Q: What does r2SCAN meta-GGA give for Ag5 Ba1 in P6/mmm?
A: The modulus of elasticity in shear is 16.1 GPa, the Young's modulus of elasticity is 44.4 GPa, the Poisson's ratio σ is 0.38, the ρ_calc is 8.25 g/cc, the bulk modulus under hydrostatic loading is 60.4 GPa and the universal anisotropy factor AU is 0.18.